Simulation summary

Compound, Symmetry, Functional, Result
IrO₁₂Y₆, R3̄, DFT-r2SCAN, "κ-weighted median phonon MFP (r2SCAN, BTE, 300 K) 45.8 nm; r2SCAN BTE 4ph share of heat-carrying phonon scattering at T = 300 K 7.9 %; fraction of bulk lattice thermal conductivity retained at a grain size of 50 nm at 300 K (r2SCAN) 55.1 %"
Ga₂OSc₄, I4/mmm, DFT-r2SCAN, "κ-weighted median phonon MFP (r2SCAN, BTE, 300 K) 20.7 nm; r2SCAN BTE 4ph share of heat-carrying phonon scattering at T = 300 K 14.4 %"